DFT results

We ran DFT-r2SCAN on a (010)-oriented Ag2CdSiSe2S2 surface [Fmm2, No. 42] (terminated by half a layer of Ag, with Se beneath, from the bulk band edges) and found that its surface ionization energy is 5.81 eV. We ran DFT-r2SCAN on Ag3Sb [Pmmn, No. 59] and found that its highest phonon frequency is 141 cm-1, its mean phonon frequency is 82 cm-1, its Debye temperature of the mean phonon frequency is 158 K, its widest phonon gap is 0 cm-1, its zero point energy is 15.3 meV/atom and its isochoric specific heat at 298 K is 0.221 J/(g K). We ran DFT-r2SCAN on VCr3 [Cmcm, No. 63] and found that its net moment is 0.14 μB/atom. When Zr2NiPdAg2In2 [P-4m2, No. 115] is calculated with DFT-r2SCAN, the elastic constant (C11) is 201 GPa, the elastic constant (C12) is 72.8 GPa, the elastic constant (C13) is 125 GPa, the elastic constant (C33) is 149 GPa, the elastic constant (C44) is 66.0 GPa and the elastic constant (C66) is 15.4 GPa. We ran r2SCAN+rVV10 on β-FeSe [P4/nmm, No. 129] and found that its nearest neighbours (Fe–Se) is 2.42 Å. We ran r2SCAN+rVV10 on C4H11N2O6P [P2_1, No. 4] and found that its hole mass (along b) is 5.7 m_e, its hole mass (along a) is 6.8 m_e and its hole mass (along c) is 18 m_e. We ran r2SCAN+DMFT at 600 K with a fixed double counting on Fe3Ru4Al8 [R-3m] (double counting: fixed, bands: r2scan, kelvin: 600) and found that its magnetic ions' share of the states at the poorer edge of the gap by DMFT, taken as 0 if there is no gap or a wide band sets it is 0.00 %. We ran DFT-r2SCAN on NbIrZn2 [Pmmn, No. 59] and found that its field gradient Vzz (Nb) is 7.80 ×10²¹ V/m², its field gradient's asymmetry (Nb) is 0.71, its quadrupole coupling size (Nb) is 60.4 MHz, its highest NQR line (Nb) is 9.63 MHz, its field gradient Vzz (Zn) is 6.23 ×10²¹ V/m² and its field gradient's asymmetry (Zn) is 0.63.